When TlGaSeTe (#187) (-4.5% equibiaxial strain in (0001), other strain components zero) is calculated with r²SCAN+D3(BJ) (remark: doubtful), the strain energy is 32.06 meV atom⁻¹.

We ran r²SCAN on InGa5P2Sb4 (P3m1) (+1.5% biaxial strain in the (0001) plane, other dimensions held) and found that its strain energy is 4.822 meV atom⁻¹ and its avg. in-plane stress (+ = tension) is 1.959 GPa.

We ran r²SCAN+D3(BJ)-ATM on Sr$_2$AlAsO$_6$ (#225) (+1% uniaxial deformation along [111]) and found that its strain energy is 1.315 meV atom⁻¹ and its uniaxial stress (+ tensile, − compressive) is 3.928 GPa.

We ran r²SCAN+rVV10 on LiInTe$_2$ (#164) (+0.75% uniaxial deformation along [11$\bar{2}$0]) and found that its strain energy is 0.260 meV atom⁻¹ and its uniaxial stress (+ tensile, − compressive) is 0.409 GPa.

We ran LDA on BN (#42) (shear strain of +4.5% between the [100] and [010] directions) and found that its strain energy is 0.708 meV atom⁻¹ and its shear stress is 0.579 GPa.

When NaHS (#87) (+2.4% equibiaxial strain in (001), other strain components zero) is calculated with PBEsol+D3, the strain energy is 2.807 meV atom⁻¹ and the avg. in-plane stress (+ = tension) is 1.374 GPa.

We ran PBEsol on Cd2Hg2S3Se (Pm) (-2.25% biaxial strain in the (010) plane) and found that its strain energy is 6.869 meV atom⁻¹ and its avg. in-plane stress (+ = tension) is -1.818 GPa.

When GaAlSSe$_2$ (#9) (-3% biaxial strain parallel to (001)) is calculated with PBEsol, the strain energy is 12.16 meV atom⁻¹ and the avg. in-plane stress (+ = tension) is -3.037 GPa.

When MgVO$_3$ (#63) (-1% uniaxial deformation along [001]) is calculated with PET-OMat-S+D3(BJ) (machine-learned potential), the strain energy is 0.882 meV atom⁻¹ and the uniaxial stress (+ tensile, − compressive) is -1.965 GPa.

We ran PET-OMat-S (machine-learned potential) on CaNi$_3$ZnAl (#10) (-1.5% strain along [100], no Poisson relaxation) and found that its strain energy is 1.836 meV atom⁻¹ and its uniaxial stress (+ tensile, − compressive) is -2.648 GPa.

When MgCd$_4$S$_3$Te$_2$ (#160) (-1.5% uniaxial deformation along [0001]) is calculated with MACE-MPA-0+D3(BJ) (machine-learned potential), the strain energy is 1.045 meV atom⁻¹ and the uniaxial stress (+ tensile, − compressive) is -0.766 GPa.

We ran r²SCAN on alpha-Ga$_2$O$_3$ (#167) (+1.2% biaxial strain parallel to (10$\bar{1}$0)) and found that its strain energy is 3.204 meV atom⁻¹ and its avg. in-plane stress (+ = tension) is 4.568 GPa.

We ran MACE-MPA-0 (machine-learned potential) on HfNi$_6$Ge$_6$ (#191) (+1.5% biaxial strain parallel to (0001)) and found that its strain energy is 5.276 meV atom⁻¹ and its avg. in-plane stress (+ = tension) is 3.957 GPa.

When zinc-blende Si$_{0.5}$Ge$_{0.5}$ (#216) (shear strain of +3.6% between the [001] and [110] directions) is calculated with PET-MAD-S 1.6 (machine-learned potential), the strain energy is 4.991 meV atom⁻¹ and the shear stress is 2.087 GPa.

We ran rev-vdW-DF2 on ordered SnS$_{1.2}$Te$_{0.8}$ (#156) (+0.8% biaxial strain parallel to (0001)) (remark: doubtful) and found that its strain energy is 0.822 meV atom⁻¹.

When Ga3AlP2Sb2 (Cmm2) (+4.5% uniaxial strain along [001], other dimensions held) is calculated with BLYP, the strain energy is 13.55 meV atom⁻¹ and the uniaxial stress (+ tensile, − compressive) is 3.477 GPa.